With r²SCAN+SOC, we obtain for HfNi6Sn (space group P4/mmm) a unit cell volume (8 atoms) of 100.4 Å³.
Calculations on HgPtVLi (space group F-43m, no. 216) with LDA yield a unit cell volume (16 atoms) of 232.6 Å³ and a volume per atom of 14.54 Å³.
With PET-MAD-S 1.6 (machine-learned potential), we obtain for AgAu3Se2 (space group R-3m) a cell volume V (hexagonal axes) of 375.4 Å³, a number of formula units Z of 3 and a volume per atom of 20.86 Å³.
Calculations on SnN (space group Fm-3m) with WC yield a unit cell volume of 112.9 Å³, a number of formula units Z of 4 and a volume per atom of 14.11 Å³.
With GGA-PBEsol, we obtain for CaBa$_4$Te$_5$ (space group R-3m, no. 166) a conventional cell volume (hexagonal axes, 30 atoms) of 1187 Å³ and a volume per atom of 39.57 Å³.
With SevenNet-0 (machine-learned potential), we obtain for IrNb$_3$ (space group Pm-3n, no. 223) a volume of the conventional unit cell of 139.5 Å³, a number of atoms in the cell of 8 and a volume per atom of 17.44 Å³.
Calculations on Bi$_3$Sr$_3$BaLiO$_{12}$ (space group R-3m, no. 166) with HSE yield a unit cell volume (hexagonal axes, Z = 3) of 878.8 Å³.
Calculations on InAl5As3Sb3 (space group P3m1) with MACE-MPA-0 (machine-learned potential) yield a unit cell volume of 330.2 Å³ and a number of atoms in the cell of 12.